DFT results

HfZr4N5 in P63/mmc by r²SCAN → total magnetic moment 0.00 μB per formula unit
BiMnLi in P4/nmm, no. 129 by r²SCAN → magnetic moment per formula unit 0.00 μB
Al2O3 (alumina) in Cc, no. 9 by r²SCAN → M_tot per f.u. 0.00 μB
NaNbO3 (sodium niobate) in P-1, no. 2 by r²SCAN → total magnetic moment per formula unit 0.00 μB
GdPd3 in Pm-3m by vdW-DF-cx (remark: in its own antiferromagnetic order) → net magnetic moment 0.00 μB per formula unit
WSb2Se5 in P1, no. 1 by r2SCAN+rVV10 → total spin moment per formula unit 0.00 μB
Sc2SiSe in I4_1/amd, no. 141 by r2SCAN+rVV10 → net magnetic moment 0.00 μB/formula unit
ZrPbTl2Se4 in C2/c, no. 15 by r²SCAN → total spin moment 0.00 μB/formula unit